1. Si(100) contacted by Zr5Si3, with Ti segregated at the interface: r2SCAN interfacial energy 0.67 J/m²
2. ZrHfGe [P4/nmm, #129]: PBEsol room-temperature resistivity 31.0 μΩ·cm